Q: What does PET-OMAD-S (machine-learned potential) give for PbSn3Te3Se in Amm2?
A: The cell volume (16 atoms) is 486.4 Å³.

Task: estimate the PBEsol result for ScBi2InO6 in R3.
Answer: unit cell volume (hexagonal axes) 417.0 Å³ and number of atoms in the cell 30

Task: estimate the PBEsol result for orthorhombic Cs2Te3 in Cmc21.
Answer: cell volume V 851.8 Å³ and number of atoms in the cell 20

Q: What does r2SCAN give for orthorhombic PdRhEu2 in Amm2?
A: The conventional cell volume (Z = 2) is 189.0 Å³.

Task: estimate the r2SCAN+rVV10 result for monoclinic (H3O)SbBr6·2H2O in P21/c.
Answer: volume of the conventional unit cell 1193 Å³ and number of atoms in the cell 68

Q: What does r2SCAN+rVV10 give for LaMn2SnBi5 in R3m?
A: The conventional cell volume (hexagonal axes) is 1588 Å³, the number of atoms in the cell is 54 and the volume per atom is 29.41 Å³.

Task: estimate the r2SCAN result for Mg3ZnO4 in P-6m2.
Answer: unit cell volume (8 atoms) 88.56 Å³ and volume per atom 11.07 Å³

Task: estimate the PBEsol result for rhombohedral Ag2Co3Nb2 in R3m.
Answer: cell volume V (hexagonal axes) 300.5 Å³, number of formula units Z 3 and volume per atom 14.31 Å³

Task: estimate the r2SCAN result for Ca2CoNi3 in C2/m.
Answer: unit cell volume 184.6 Å³ and number of formula units Z 2

Task: estimate the PBEsol result for monoclinic Cr5Te5S3 in Cm.
Answer: unit cell volume (Z = 2) 559.4 Å³ and volume per atom 21.51 Å³

Task: estimate the LDA result for monoclinic AlHF2 in C2/c.
Answer: cell volume (Z = 4) 155.6 Å³

Q: What does PET-MAD-S 1.6 (machine-learned potential) give for trigonal WVNb in P-3m1?
A: The unit cell volume (Z = 2) is 95.70 Å³.

Task: estimate the MACE-MPA-0 (machine-learned potential) result for Sr2PbC3O9 in C2.
Answer: unit cell volume (Z = 2) 449.4 Å³

Task: estimate the PBEsol result for hexagonal manganese antimonide in P63/mmc.
Answer: unit cell volume 75.14 Å³, number of atoms in the cell 4 and volume per atom 18.78 Å³

Q: What does HISS give for orthorhombic GaRu2Y2 in Immm?
A: The unit cell volume (Z = 2) is 198.2 Å³ and the volume per atom is 19.82 Å³.

Task: estimate the r2SCAN+rVV10 result for orthorhombic Sn2STe in Pmn21.
Answer: volume of the conventional unit cell (8 atoms) 229.5 Å³

Q: What does PET-OMat-S (machine-learned potential) give for Sc2RuAg2 in I4/mmm?
A: The conventional cell volume is 180.9 Å³ and the number of atoms in the cell is 10.

Q: What does r2SCAN+rVV10 give for orthorhombic thorium sesquiselenide in Pnma?
A: The unit-cell volume is 522.6 Å³, the number of formula units Z is 4 and the volume per atom is 26.13 Å³.

Q: What does r2SCAN give for tetragonal CuCd in P4/mmm?
A: The volume of the unit cell (2 atoms) is 31.34 Å³.

Q: What does PET-OMat-S (machine-learned potential) give for tetragonal Ni4Pd3Co in I4/mmm?
A: The unit cell volume is 201.6 Å³ and the number of formula units Z is 2.

Task: estimate the r2SCAN result for monoclinic CoIrMo in P21/m.
Answer: unit cell volume 79.47 Å³ and number of atoms in the cell 6

Task: estimate the r2SCAN result for WMo3P6SbAs in Cm.
Answer: conventional cell volume 380.4 Å³ and number of formula units Z 2

Task: estimate the GFN1-xTB (tight binding) result for rhombohedral In2As2AlP5 in R3m.
Answer: unit-cell volume (hexagonal axes, 30 atoms) 658.9 Å³

Task: estimate the r2SCAN+rVV10 result for monoclinic manganese(III) oxide in C2/m.
Answer: unit cell volume 105.3 Å³, number of atoms in the cell 10 and volume per atom 10.53 Å³